Calculated properties

Calculations on Mg substituting for Al (site 2 of 4) in kyanite (Al2SiO5) [P-1] (1 in 8) with r2SCAN meta-GGA yield a cell spin magnetic moment of 1 μ_B and a largest on-site spin moment of 0.120 μ_B.

With r2SCAN meta-GGA, we obtain for ZnInGaSeS3 [P1, no. 1] (remark: signs depend on the cell's orientation) a second-harmonic generation coefficient d11 of -1.25 pm/V, a second-harmonic generation coefficient d16 of 1.18 pm/V, a second-harmonic generation coefficient d12 of -0.90 pm/V and a second-harmonic generation coefficient d13 of 0.11 pm/V.

Calculations on a missing Cu atom in Cu2HgSiSe3S [Cm, no. 8] (under the most favorable growth conditions for the defect) with r2SCAN with HSE06 band edges yield an E_f(q = 0, E_F = E_VBM) of 0.78 eV and an E_f(q = -1, E_F = E_VBM) of 0.83 eV.

With r2SCAN with HSE06 band edges, we obtain for Dy incorporated on the In sublattice in InAl7N8 [Cm, no. 8] a zero-phonon transition energy for electron capture by the q = +1 defect of 3.93 eV, a lattice relaxation energy for electron capture by the +1 charge state of 0.64 eV, an average vibrational quantum for electron capture by a centre of charge +1 of 69 meV, a lower bound on the HR factor for electron capture at charge +1 of 9.4, a classical barrier height E_b for radiationless electron capture at defect charge +1 of 4.17 eV and an emission peak energy for radiative electron capture in charge state +1 of 3.28 eV.

With r2SCAN meta-GGA, we obtain for Y4Ir4Ga [C2/m, no. 12] a shear modulus G of 36.4 GPa, an elastic modulus (E) of 99.4 GPa, a negative ratio of transverse to axial strain of 0.37, a density of 10.5 g cm⁻³, an incompressibility K of 123 GPa and a universal elastic anisotropy (A_U) of 0.52.

With r2SCAN meta-GGA, we obtain for PtAlRhO6 [P-31c, no. 163] a density of states at the Fermi level with spin-orbit coupling of 0.24 per eV per atom and a cohesive energy E_c including the spin-orbit interaction of 4.83 eV per atom.

With r2SCAN meta-GGA, we obtain for the wurtzite GaP(10-10) surface (outermost layer GaP, subsurface GaP) a surface energy γ of 0.78 J/m2. As measured, GaP (F-43m) has a surface energy of 1.5 J/m² (single crystal, (110) face, indentation bend fracture).

Calculations on CaLa2GeO6 [R-3, no. 148] with r2SCAN meta-GGA yield a shear modulus G of 55.7 GPa, an elastic modulus (E) of 148 GPa, a negative ratio of transverse to axial strain of 0.33, a density of 6.16 g cm⁻³, an incompressibility K of 142 GPa and a universal elastic anisotropy (A_U) of 1.6.

With r2SCAN meta-GGA, we obtain for Eu2Co2I [P6_3/mmc, no. 194] a bulk modulus B of 48 GPa.

With r2SCAN meta-GGA, we obtain for the Ge3Te2O12(01-12) surface [R-3, no. 148] (remark: perhaps lowered by a distortion) a surface energy γ of 1.22 J/m2.

Calculations on Cl on O's site in Bi3InO6 [R-3] (site 18f at 0.06 0.2 0.39, in the growth that favours it most) with r2SCAN with HSE06 band edges (remark: further charges may be stable) yield an energy of defect formation with the Fermi level at the gap centre of 1.46 eV.

Calculations on F incorporated on the Cl sublattice in NbSe2Cl2 [P-1, no. 2] (2i site, fractional coordinates 0.16, 0.99, 0.78, growth regime where this defect forms most readily) with r2SCAN+rVV10 with HSE06 band edges (remark: further charges may be stable) yield an E_f(q = +1, E_F = E_VBM) of 0.39 eV and an E_f(q = 0, E_F = E_VBM) of 0.55 eV.

Calculations on Na4Zr3S8 [R-3m] with HSE06 hybrid DFT yield a computed smallest valence-to-conduction band separation at the same k-point of 2.06 eV and a computed E_g^SOC of 2.02 eV.

With optB86b-vdW, we obtain for FeCo2SiGe [Pmma, no. 51] (remark: doubtful: it includes the strain energy of another functional's geometry) a formation energy per atom of -0.27 eV per atom.

With r2SCAN+U, we obtain for FeTi2O5 [C2/c, no. 15] an electron effective mass along a direction 2° from [001] of 1.9 m₀, a CB effective mass m_e* at 2° from the a* direction of 4.4 m₀ and an electron effective mass along the b axis of 17 m₀.

With r2SCAN meta-GGA, we obtain for Zn2Cd2SSe2Te [P1, no. 1] a formation energy per atom of -0.75 eV per atom.

With r2SCAN+rVV10, we obtain for Rb2NaAmBr6 [Fm-3m, no. 225] a density-of-states mass of conduction electrons of 2.5 m₀, a conduction-band effective DOS at 300 K of 1e+20 per cm³, a separation between the lowest conduction band and the next one of the same spin of 3.40 eV, an energy separation to the opposite-spin conduction band minimum of 2.65 eV, a hole effective mass of 5.3 m₀ and a hole density-of-states effective mass of 7.8 m₀.

Calculations on Sc2S2Se [Immm] with DFT-LDA yield a lowest Γ-point phonon frequency excluding acoustic modes (imaginary reported as negative) of 70.35 1/cm.

With r2SCAN meta-GGA, we obtain for Na2Ti3O7 [P2_1/m, no. 11] a percent a-axis strain at 1% volumetric strain of 0.52, a percentage b-axis strain at 1% volumetric strain of 0.15 and a Δc/c (%) per 1% ΔV/V of 0.33.

With r2SCAN+rVV10, we obtain for Cu(001) in contact with LaAlO3(10−14) (rhombohedral perovskite structure) (remark: this method failed a lab check: a work of adhesion's change between two substrates) a work of separation of 1.20 J/m2, a work of adhesion (capped at twice the metal surface energy) of 1.20 J/m2 and a wetting angle of 114 °.

With r2SCAN meta-GGA, we obtain for YIrP [P213] an imaginary dielectric function ε_2 (interband only) at 3 eV of 13 and an imaginary dielectric function ε_2 (interband only) at 5 eV of 7.8.

With HSE06 hybrid DFT, we obtain for Al2Ga2P3As [P3m1, no. 156] a computed bandgap of 2.18 eV.

With r2SCAN+rVV10 shifted to the HSE06 gap, we obtain for Cs2PdSe8 [I41/acd] a computed onset–gap separation (E_onset − E_gap) of 0.30 eV, an optical absorption edge at 10 μm⁻¹ (direct transitions only) of 2.55 eV, an absorption coefficient at 589 nm from direct transitions of 0.019 per μm and a maximum theoretical PV efficiency for a 0.5-micrometer-thick absorber (direct absorption only) of 13.6 %.

With the study of a defect (r2SCAN+rVV10, against HSE06's band edges), we obtain for the H interstitial in Be2PoTe [P3m1, no. 156] a defect formation energy at mid-gap under the most favorable growth conditions of 1.20 eV.